When Rb$_{2}$BiTeO$_{6}$ (R-3m, #166) is calculated with r²SCAN, the convex hull distance ΔE$_{hull}$ is 46 meV/atom, the atomization energy per atom is 3.66 eV per atom, the DOS at E$_{F}$ is 0.16 per eV per atom, the unenhanced Sommerfeld coefficient γ is 3.7 mJ/(mol K²), the crystallographic density D$_{x}$ is 6.07 g cm⁻³ and the ΔE$_{f}$ with SOC is -1.298 eV per atom.